Task: estimate the DFT (r2SCAN) result for Ta2WTi (Fm-3m, cubic).
Answer: unit cell volume (16 atoms) 273.1 Å³

Task: estimate the r²SCAN-L result for In5Ga3 (Fmmm, orthorhombic).
Answer: unit cell volume 769.8 Å³, number of formula units Z 4 and volume per atom 24.06 Å³

Q: What does HSE12s give for RhCuAl2 (P6_3mc, hexagonal)?
A: The unit cell volume is 114.6 Å³ and the number of formula units Z is 2.

Q: What does DFT-PBE give for tau-AlMn (P4/mmm)?
A: The cell volume V is 26.44 Å³ and the number of atoms in the cell is 2.

Task: estimate the DFT (r2SCAN) result for PbHg2Se2Te (P3m1, trigonal).
Answer: cell volume V 162.0 Å³ and number of formula units Z 1

Task: estimate the DFT-PBEsol result for MgV2Rh3 (P4/mmm, tetragonal).
Answer: volume of the conventional unit cell (Z = 1) 82.71 Å³

Task: estimate the hybrid DFT (HSE06) result for TaNbCo4 (P-3m1, trigonal) (remark: doubtful).
Answer: unit-cell volume 162.3 Å³, number of formula units Z 2 and volume per atom 13.52 Å³

Q: What does PET-OMat-S (machine-learned potential) give for Hf2ZrPbO8 (P-42m, tetragonal)?
A: The unit-cell volume (12 atoms) is 139.8 Å³.

Q: What does AM05 give for ScAuO2 (P63/mmc)?
A: The volume of the conventional unit cell is 108.9 Å³ and the number of atoms in the cell is 8.

Task: estimate the DFT (r2SCAN) result for Ta3N2 (Cmcm, orthorhombic).
Answer: cell volume 247.2 Å³ and number of atoms in the cell 20

Q: What does DFT (r2SCAN) give for ordered Sc0.2In0.8N (I4/m, tetragonal)?
A: The conventional cell volume (20 atoms) is 247.9 Å³ and the volume per atom is 12.39 Å³.

Q: What does MACE-MPA-0 (machine-learned potential) give for HfZrSiGeO8 (I-4m2, tetragonal)?
A: The unit cell volume is 279.0 Å³ and the number of formula units Z is 2.

Q: What does DFT (r2SCAN) give for Sc6Cu5Ge (Immm, orthorhombic)?
A: The volume of the unit cell (24 atoms) is 414.0 Å³.

Q: What does DFT (r2SCAN) give for Te (P3_121, trigonal)?
A: The unit-cell volume (3 atoms) is 108.6 Å³.

Q: What does PET-MAD-S 1.6 (machine-learned potential) give for Zr4CN2 (I-4m2, tetragonal)?
A: The volume of the unit cell (14 atoms) is 199.4 Å³.

Task: estimate the PET-OMat-S (machine-learned potential) result for TaGeSi (Cmmm, orthorhombic).
Answer: unit cell volume (12 atoms) 187.3 Å³

Task: estimate the PET-OMat-S (machine-learned potential) result for half-Heusler HfNiSn.
Answer: unit cell volume (12 atoms) 227.3 Å³

Task: estimate the revTPSS result for NiSe (Fm-3m, cubic).
Answer: cell volume (8 atoms) 119.1 Å³

Task: estimate the r²SCAN+rVV10 result for InGeSe (R-3m, rhombohedral).
Answer: cell volume (hexagonal axes, 18 atoms) 491.8 Å³

Q: What does optB88-vdW give for MnP-type PtGe (Pnma)?
A: The unit-cell volume is 138.0 Å³ and the number of atoms in the cell is 8.

Q: What does DFT (r2SCAN) give for Zn5HgO6 (C2/m, monoclinic)?
A: The unit cell volume is 252.8 Å³ and the number of formula units Z is 2.

Task: estimate the r²SCAN+rVV10 result for LaPtAu (Imma, orthorhombic).
Answer: volume of the unit cell (Z = 4) 249.7 Å³

Q: What does optB88-vdW give for Zr2V3Ir (R-3m)?
A: The unit cell volume (hexagonal axes, 18 atoms) is 297.5 Å³.

Task: estimate the MACE-MPA-0+D3(BJ) (machine-learned potential) result for GeSiO4 (P-3m1).
Answer: cell volume V 228.6 Å³ and number of formula units Z 2

Task: estimate the DFT-PBE result for ZrAl (Pm-3m, cubic).
Answer: volume of the unit cell (2 atoms) 38.78 Å³ and volume per atom 19.39 Å³

Task: estimate the DFT-PBEsol result for Ti2MnIr2NiAl2 (P-4m2, tetragonal).
Answer: volume of the unit cell (8 atoms) 105.6 Å³

Task: estimate the DFT (r2SCAN) result for Mg3TiO4 (Pm-3m).
Answer: cell volume (Z = 1) 77.44 Å³

Q: What does PET-OMat-S (machine-learned potential) give for CeRuSiH (P4/nmm, tetragonal)?
A: The unit cell volume (8 atoms) is 125.2 Å³ and the volume per atom is 15.65 Å³.

Q: What does DFT (r2SCAN) give for PbSi2O5 (P2_1/c, monoclinic)?
A: The cell volume V is 505.3 Å³ and the number of formula units Z is 4.

Task: estimate the DFT (r2SCAN) result for FeIn4Si5 (C2/m, monoclinic).
Answer: cell volume V (Z = 8) 1670 Å³ and volume per atom 20.87 Å³

Q: What does DFT (r2SCAN) give for β-WB (Cmcm, orthorhombic)?
A: The cell volume (8 atoms) is 83.00 Å³.

Q: What does SevenNet-0 (machine-learned potential) give for Ag2InAu (P4/mmm, tetragonal)?
A: The unit cell volume (4 atoms) is 75.74 Å³.